Calculated properties

According to HSE06+BSE, LiLuS₂ (R-3m, #166) ((0001) in-plane biaxial strain of -1.5%) (remark: doubtful) has an electron–hole binding energy of the lowest direct excitonic state of 0.466 eV, an energy of the first bright exciton of 3.649 eV and a 589 nm refractive index with excitonic contributions included of 2.648.
At the r2SCAN meta-GGA level, Pt₂Y₃Zn (P4/mmm, #123) shows a real part ε1 of the complex permittivity for 633 nm light of -4.9 and an Im(ε) at 633 nm of 11.
At the r2SCAN+rVV10 level, Cs₁₂O₃Te₂ (R-3m, #166) shows a volumetric mass density of 3.68 g/cm³, an energy relative to competing phases of 28 meV/atom, a cohesive energy of 2.44 eV atom⁻¹ and an electronic DOS g(EF) of 0.13 per eV per atom.
At the DFT (PBEsol) level, PdFeCl4 (I-4) (spins up-up-down-down) shows a mean nearest-neighbor separation of 2.238 Å.
At the r2SCAN+rVV10 level, C12H11IO (P-1) shows a ΔE(VB1–VB2) of 0.01 eV.
According to AM05, CaGa2Si2 (P-3m1) has a formation enthalpy of -0.2 eV atom⁻¹.
According to r2SCAN meta-GGA, K3Ba2PuO6 (C2/m) has a size of the spin moment per plutonium atom with spin-orbit interaction included of 2.59 Bohr magnetons.
At the r2SCAN with HSE06 band edges level, N on O's site in NdMoO4Br (P-1) (site 2i at 0.19 0.43 0.7) (remark: further charges may be stable) shows a 0–0 transition energy for electron capture starting from charge state 0 of 1.94 eV, a relaxation energy for electron capture in charge state 0 of 1.01 eV, a mean phonon energy ħω for electron capture at q = 0 of 24 meV, a lower limit on the Huang–Rhys factor for electron capture by a center of charge 0 of 42.8, a classical electron capture barrier ΔEb (initial charge 0) of 0.21 eV and a free-to-bound emission peak (radiative electron capture, initial q = 0) of 0.93 eV.
At the an estimate of the branch point (r2SCAN) level, cadmium gallate (Pnma, #62) shows a branch-point energy relative to the valence band maximum of 2.97 eV.
According to r2SCAN meta-GGA, C₃Ga₃Mo₄V₂ (C2/c, #15) has a shortest V–C bond length of 2.01 Å, a shortest Mo–C bond length of 2.10 Å and a shortest V–Ga bond length of 2.71 Å.
At the r2SCAN meta-GGA level, Eu2ScSbO6 (Fm-3m) shows a shortest Sb–O bond length of 1.97 Å, a shortest Sc–O bond length of 2.06 Å and a shortest Eu–O bond length of 2.85 Å.
At the r2SCAN+rVV10 level, Pu₃Te₄Y (Cmmm, #65) shows a total magnetic moment per atom of 0.7 μB/atom.
At the r2SCAN+rVV10 level, Au₃O₂Rb₅ (Pbam, #55) shows a main component Vzz of the EFG tensor at O of 11.0 ×10²¹ V/m², a (Vxx − Vyy)/Vzz at the O site of 0.01, an O quadrupolar coupling magnitude of 6.81 MHz and a highest O NQR frequency of 2.04 MHz.
According to r2SCAN meta-GGA, La₂NaTh₃ (P-3m1, #164) (temperature: 500, phases: crystal) has an AIMD crystal volume at 500 K of 35.27 A^3/atom.
At the r2SCAN+rVV10 level, C₂H₁₂FeN₁₀O₆ (P-1, #2) shows a Fe 3d PDOS at EF (states/eV/Fe atom) of 0.90, a C 2p PDOS at EF (states/eV/C atom) of 0.014, an O 2p PDOS at EF (states/eV/O atom) of 0.002, a N 2p PDOS at EF (states/eV/N atom) of 0.068 and a H 1s PDOS at EF (states/eV/H atom) of 0.001.
At the r2SCAN meta-GGA level, MgNbPt2 (P4/mmm) shows a lowest zone-center optical phonon frequency (negative if imaginary) of 90.01 cm⁻¹.
According to DFT (PBEsol), Bi₃Ir₃O₁₄RhZr (R-3m, #166) has a cell volume per atom of 12 A^3/atom.
At the r2SCAN meta-GGA level, BaFMgP (P4/nmm, #129) shows a G_VRH of 31.56 GPa, an E_Hill of 78.83 GPa, an elastic constant C11 of 113.3 GPa, an elastic constant C12 of 17.86 GPa and an elastic constant C13 of 35.43 GPa.
According to PBEsol+DMFT, manganese disulfide (Pa-3, #205) has a largest paramagnetic-state d-shell local moment at long times of 1.371 Bohr magnetons, a largest instantaneous d-shell magnetic moment of 2.077 Bohr magnetons and a quasiparticle mass enhancement of 3.734.
At the r2SCAN meta-GGA level, Al₄Ir₂Rh (R-3m, #166) shows a formation enthalpy of -1.0 eV atom⁻¹.
At the r2SCAN meta-GGA level, GaHf (Pbcm, #57) shows a L* (CIELAB colour) of 77, an a* value of 1, a b* coordinate in CIELAB colour space of 3 and a chroma in the CIE L*a*b* colour space of 4.
At the DFT (PBEsol) level, IrPSe (Pmn2₁, #31) shows a formation enthalpy of -0.7 eV atom⁻¹.
At the DFT (PBEsol) level, a Pb dopant on a Sn site (PbSn) in CuPd₂Sn (P4/mmm, #123) (1 in every 8 substituted) shows a density of states within about 0.4 eV of the Fermi energy of 0.412 states/eV per atom.
According to r2SCAN meta-GGA, BaGaGeH (P3m1, #156) (300 K) has a lattice heat conductivity of 7.2 W/mK, a lattice thermal conductivity κl in the absence of isotopic disorder of 7.5 W/mK, a κL at 100 nm grain size of 5.1 W/mK, a phonon thermal diffusivity of 4.8 mm²/s, a volumetric specific heat at constant volume of 1.51 MJ/(m³ K) and an anharmonic phonon line width in % of frequency (heat-capacity-weighted average) of 0.83.
According to r2SCAN+U+rVV10, BrIO₂V₂ (Pmm2, #25) has a hole effective mass along [010] of 0.36 m_e and an a-axis hole effective mass of 0.93 m_e.
At the r2SCAN meta-GGA level, As₄Rh₄Sr₃ (Pmmm, #47) shows a spectral width of the hyperbolic regime of 0.00 eV and an average interband ε₂ between 800 and 2500 nm of 29.
According to PET-OMat-S (machine-learned potential), BaZrRhAl (F-43m) has a lowest zone-center optical phonon frequency (negative if imaginary) of 85.54 cm⁻¹.
According to r2SCAN meta-GGA, Sc2MgZrN (P4/mmm) has a L* (CIELAB colour) of 74, an a* value of -5, a b* coordinate in CIELAB colour space of 0.00 and a chroma in the CIE L*a*b* colour space of 5.
According to r2SCAN meta-GGA, ZnAlSbTe (R3m) has a bulk modulus B0 of 52 GPa.
At the r2SCAN meta-GGA level, CaCd₂Pb₂Sr (P3m1, #156) shows a total solar absorptance of an opaque surface of 42 %, a visible light transmission (VLT) through a 10 nm film of 11 %, a spectral width of the hyperbolic regime of 0.00 eV and an average interband ε₂ between 800 and 2500 nm of 15.
At the DFT-LDA level, FeNiTaTi (F-43m, #216) shows a density of states within about 0.2 eV of the Fermi energy of 1.081 states/eV per atom, a mean Fermi velocity ⟨vF⟩ of 3.081 10⁵ m/s and a maximum local spin moment of 0.000 Bohr magnetons.
At the r2SCAN meta-GGA level, Au₂InLi₄Sn (I-42d, #122) shows an energy width ΔE of the transparent range above the lowest plasmon resonance of 0.00 eV, a hyperbolic window width ΔE of 0.00 eV, a chroma of 61, a CIELAB L* of 90, a color coordinate a* of -12 and a yellowness (b*) of 59.